Calculated properties

crystal	symmetry	case	method	bulk modulus K [GPa]	measured
CaDy2Ta2WN6	Pnma	-	r²SCAN	222	-
lutetium niobate	C2/m	-	r²SCAN	152	-
La2CoIr3As4	P-4m2	-	r²SCAN	145	-
TiTaFe4	P-3m1	-	r²SCAN	165	-
NiRhIr4	P4/mmm	-	r²SCAN	332	-
Y3CoAl3Sn2	P-62m	-	r²SCAN	79	-
Na2Cu2Si4O11·2H2O	P-1	-	r²SCAN	71	-
RbNa2P	R-3m	-	PBEsol	14	-
Mo5Fe3	Cmmm	-	MACE-MPA-0 (machine-learned potential)	223	-
ScZr2C3	Immm	-	r²SCAN	204	-
cubic BaF2	Fm-3m	started as C2/m	AFQMC	61	bulk modulus = 56.4 GPa (single crystal, 298 K, from single-crystal elastic constants)
Y4Rh7As6	Im-3m	-	r²SCAN	148	-
Zr3NiRh2Ga3	P-62m	-	r²SCAN	160	-
chromium(II) chloride	Pnnm	-	r²SCAN+U	21	-
BaIr2GaGe	I4mm	-	r²SCAN	76	-
AlGeAsO6	Pc	-	r²SCAN+rVV10	252	-
SrMnO(BO3)	Pnma	-	r²SCAN+U	114	-
Y2VNi9	P4/mmm	-	r²SCAN	155	-
CaMn3Pt2	P6/mmm	-	r²SCAN	98	-
ordered TiGa0.5Al1.5	R-3m	-	r²SCAN	122	-
YFe2GeP	I4mm	-	PBEsol	158	-
Gd2Cr2C3	C2/m	-	r²SCAN	146	-
KEuP3O9	P-6c2	-	r²SCAN	40	-
ordered Hf0.5Ti0.5S3	Pm	-	r²SCAN+rVV10	44	-